[WC] TiCoS2 (P-31m) (remark: another spin order may be lower): total magnetic moment = 2.34 μB/formula unit
[GGA-PBEsol] FeNiSb (P-62m) (remark: not the ground state): magnetic moment = 2.09 μB per formula unit
[GGA-PBE] Co3Au3PdZn (P4mm) (remark: another spin order may be lower): magnetic moment = 5.48 μB per formula unit
[r2SCAN+rVV10] Mg2CdZn2S5 (Imm2): magnetic moment = 0.00 μB/formula unit
[HSE] ZnMnS2 (P3m1) (remark: other calculations of this phase find no net moment): net magnetic moment = 5.0 μB per formula unit
[r2SCAN+rVV10] Sr4Ca5 (P-3m1): net moment per formula unit = 0.96 μB
[r²SCAN] ThW2O8 (thorium tungstate) (P-3m1): total magnetic moment = 0.00 μB per formula unit
[r²SCAN] NdNi4Al (Cmmm) (remark: 4f moments left out): total moment μ_tot = 0.00 μB per formula unit
[HSE] Sr8Ir4CoPt3 (R3m) (remark: another spin order may be lower): total spin moment per formula unit = 2.19 μB
[r²SCAN] Ag2B2SeS3 (C2): net magnetic moment = 0.00 μB/formula unit
[GGA-PBEsol] inverse Heusler Fe2CoGa: total spin moment = 4.96 μB per formula unit
[r2SCAN+U] BaBiCoO4 (P21/c): net magnetic moment = 0.00 μB/formula unit
[r2SCAN+U] Ni3Fe2V(PO4)6 (R3): total spin moment = 5.00 μB per formula unit
[r²SCAN] Ca3MoO5 (Cc) (remark: the magnetic order is undecided): total spin moment per formula unit = 2.00 μB
[r²SCAN] YBi5Ti3MoO18 (P1): total magnetic moment = 0.00 μB per formula unit
[r²SCAN] K2Mn2O3F2 (C2/m) (remark: another spin order may be lower): magnetic moment = 8.00 μB per formula unit
[r2SCAN+rVV10] LiTl2CoCl6 (Fm-3m): magnetic moment = 0.00 μB per formula unit
[r²SCAN] Zr5Te4 (I4/m): net magnetic moment = 0.00 μB per formula unit
[GGA-PBEsol] Ti2GaC MAX phase (P63/mmc): total spin moment per formula unit = 0.00 μB
[r²SCAN] Pr3Th5As8 (R-3m) (remark: 4f moments left out): magnetic moment = 0.00 μB/formula unit
[r²SCAN] La5Tl3 (I4/mcm): magnetic moment = 1.10 μB/formula unit
[r²SCAN] Pd6PbBi (P4/mmm): total spin moment per formula unit = 0.00 μB
[r²SCAN] CaTh2Sc (Fm-3m): net magnetic moment = 0.00 μB per formula unit
[GGA-PBEsol] Ba2MnB2O6 (R-3m) (remark: not the ground state): total spin moment = 5.00 μB/formula unit